Compound  Space group  Theory  Result
β-Bi2Pd  -  DFT-PBEsol  unit cell volume (6 atoms) 144.6 Å³; volume per atom 24.09 Å³
Mn2Rh4GaGe  P4/nmm  DFT (r2SCAN)  unit cell volume (Z = 2) 218.7 Å³